Computed values

thorium diselenide in No. 62 / r²SCAN+rVV10 / rms displacement along one axis at 298 K (Th) 0.088 Å / rms displacement along one axis at 298 K (Se) 0.091 Å
ordered Ba0.5Sr0.5Fe2O4 in No. 162 / r²SCAN+U / rms displacement along one axis at 298 K (Ba) 0.119 Å / rms displacement along one axis at 298 K (Sr) 0.088 Å / rms displacement along one axis at 298 K (Fe) 0.082 Å / rms displacement along one axis at 298 K (O) 0.115 Å
KCuGaF6 in No. 14 / r2SCAN / rms displacement along one axis at 298 K (K) 0.158 Å / rms displacement along one axis at 298 K (Cu) 0.099 Å / rms displacement along one axis at 298 K (Ga) 0.087 Å / rms displacement along one axis at 298 K (F) 0.124 Å
ferruccite (NaBF4) in Cmcm / r2SCAN / rms displacement along one axis at 298 K (Na) 0.140 Å / rms displacement along one axis at 298 K (B) 0.122 Å / rms displacement along one axis at 298 K (F) 0.161 Å